First-principles data

r2SCAN+rVV10 gives MgCl2(0001) deposited on cubic CdSe(110) a work of separation of 0.145 J/m², a shortest distance across of 3.45 Å and an interface dipole of -0.0984 eV.
r2SCAN+rVV10 predicts that CuAlS2(101) deposited on ferroelectric orthorhombic HfO2(210) has a work of separation of 1.95 J/m², a shortest distance across of 1.80 Å and an interface dipole of 1.71 eV.
r2SCAN+rVV10 gives NiSi(011) deposited on SnS2(0001) (remark: this method failed a lab check: work of separation) a work of separation of 1.05 J/m².
r2SCAN+rVV10 predicts that F-43m CdS(100) on I-42d CdGeAs2(100), fit 3 has a work of separation of 1.33 J/m², a shortest distance across of 2.35 Å and an interface dipole of -0.20 eV.